Simulation summary

In5ScN6 (#157) by LDA → unit cell volume 177.3 Å³, number of formula units Z 1, volume per atom 14.77 Å³
fluorite-type cobalt disilicide (#225) by rSCAN → cell volume 151.0 Å³, number of formula units Z 4, volume per atom 12.58 Å³
Zr4NbGa3 (#140) by r2SCAN → volume of the conventional unit cell 615.6 Å³, number of atoms in the cell 32
scheelite-type silver pertechnetate by r2SCAN → unit cell volume 324.5 Å³, number of atoms in the cell 24
Pt2CuIn (#123) by vdW-DF-C09 → unit cell volume (4 atoms) 61.54 Å³, volume per atom 15.38 Å³
Sc2Ru3Sn (#164) by HSE06 → volume of the unit cell 96.59 Å³, number of atoms in the cell 6
Sc10Bi3Sb5Te2 (#38) by PET-OMat-S (machine-learned potential) → cell volume V (40 atoms) 1046 Å³
face-centered cubic niobium by MEAM (force field) → unit cell volume (4 atoms) 72.30 Å³
NiCu2N (#123) by r2SCAN → unit cell volume 52.72 Å³, number of atoms in the cell 4, volume per atom 13.18 Å³
KLi2P (#166) by PET-OMAD-S+D3(BJ) (machine-learned potential) → volume of the conventional unit cell (hexagonal axes) 239.5 Å³, number of atoms in the cell 12
copper peroxide (#166) by r2SCAN+D3(BJ) → conventional cell volume (hexagonal axes, Z = 3) 87.07 Å³, volume per atom 9.675 Å³
CdGaAlSiAs4 (#113) by r2SCANh → volume of the unit cell 371.4 Å³, number of atoms in the cell 16
NaLi2LaSb2 (#164) by PET-OMat-S (machine-learned potential) → unit cell volume 148.6 Å³, number of formula units Z 1
ordered InP0.8Sb0.2 (#82) by PBEsol → unit cell volume 539.7 Å³, number of atoms in the cell 20, volume per atom 26.98 Å³
K2Nb3S6 (#193) by r2SCAN → volume of the unit cell (22 atoms) 475.6 Å³
SrMg2Cu2Ge2 (#166) by r2SCAN → unit cell volume (hexagonal axes, 21 atoms) 410.8 Å³
Mn4Fe3Ni (#123) by r2SCAN (remark: doubtful: the cells may be in different spin or electronic states, so their differences needn't come from the stated change) → conventional cell volume (8 atoms) 98.21 Å³, volume per atom 12.28 Å³
hexagonal vanadium disilicide by CHGNet 0.3.0 (machine-learned potential) → unit cell volume (9 atoms) 114.5 Å³, volume per atom 12.72 Å³
IrRhCo2 (I-4m2) by PBEsol → unit-cell volume (8 atoms) 96.23 Å³
BaSrYNbO6 (#16) by r2SCAN → conventional cell volume (40 atoms) 586.0 Å³
BaNiS2 (#129) by r2SCAN → unit-cell volume 174.3 Å³, number of formula units Z 2
AgAlPo2 (#122) by r2SCAN+rVV10 → conventional cell volume 534.7 Å³, number of atoms in the cell 16
wurtzite ZnS (P63mc) by rev-vdW-DF2 → volume of the unit cell 79.20 Å³, number of atoms in the cell 4, volume per atom 19.80 Å³
GdMg8Ag (#12) by r2SCAN → volume of the conventional unit cell 914.8 Å³, number of atoms in the cell 40